{"compound": "tetragonal NbCoSi2", "space_group": "P4/nmm", "method": "PBEsol", "unit cell volume (8 atoms) [Å³]": 107.4, "volume per atom [Å³]": 13.43}